Computed values

Na2BeO2 (space group P2_1/c) by DFT-HSE06 → calculated smallest valence-to-conduction band separation at the same k-point 4.54 eV, calculated electronic band gap E_g with SOC included 4.48 eV
RbHg2BSe4 (space group I222) by DFT-r2SCAN → r2SCAN band gap without spin-orbit coupling 0.87 eV
Co5NiTe8 (space group F-43m) by MACE-MPA-0 (machine-learned potential) → E_form -0.20 eV per atom
TiW2O6F3 (space group P3m1) by DFT-PBEsol → modulus of elasticity in shear 78 GPa, elastic modulus 203 GPa
Li2CN2 (space group I4/mmm), holes by HSE06 + spin-orbit coupling → thermopower at 600 K for a doping level of 1e+18 cm⁻³ 706 μV/K, thermopower at 600 K for a doping level of 1e+19 cm⁻³ 508 μV/K, thermopower at 600 K for a doping level of 1e+20 cm⁻³ 312 μV/K, thermopower at 600 K for a doping level of 1e+21 cm⁻³ 135 μV/K
Y3O (space group R-3c) by DFT-r2SCAN → near-Fermi-level density of states (DOS, window half-width ≈ 0.2 eV) 0.974 states/eV per atom
Zn2TiO4 (space group R-3) by r2SCAN+rVV10 → calculated bandgap energy 3.78 eV; vs experimental value: Zn2TiO4 (cubic inverse spinel, Fd-3m): optical gap = 3.44 eV (direct Tauc plot, phase assigned within multiphase powder, diffuse reflectance Tauc plot)
Zr5Ge2 (space group C2/c), (100) surface by DFT-r2SCAN → specific surface energy 1.77 J m-2
Li4CaB10O16(OH)4 (space group Pnc2) by DFT-r2SCAN → shortest H–O bond length 0.96 angstrom, shortest B–O bond length 1.35 angstrom, shortest Li–O bond length 1.93 angstrom, shortest Ca–O bond length 2.38 angstrom
WRuIrCo (space group Pmmm) by DFT-HSE06 → lowest zone-center optical phonon frequency (negative if imaginary) 93.87 cm^-1
La2Ag2O2TeSe (space group P4mm), Se-site vacancy (V(Se)) by r2SCAN with HSE06 band edges → N_unpaired (q = +2) 0.00, N_unpaired (q = +1) 1, N_unpaired (q = 0) 0.00, N_unpaired (q = -1) 1
Ba2AuAs (space group Fm-3m), electrons by r2SCAN + spin-orbit coupling (remark: The undoped crystal's own electrons and holes change the coefficient by 10 μV/K or more up to 10¹⁹ per cm³ at 900 K, and the second set's often at heavier doping and lower temperature too. Those values hang on the gap, and on giving electrons and holes the same relaxation time. r2SCAN usually makes a gap too narrow. HSE06 gives these bands a gap of 0.86 eV) → thermopower at 600 K for a doping level of 1e+18 cm⁻³ -556 μV/K, thermopower at 600 K for a doping level of 1e+19 cm⁻³ -363 μV/K, thermopower at 600 K for a doping level of 1e+20 cm⁻³ -178 μV/K, thermopower at 600 K for a doping level of 1e+21 cm⁻³ -59 μV/K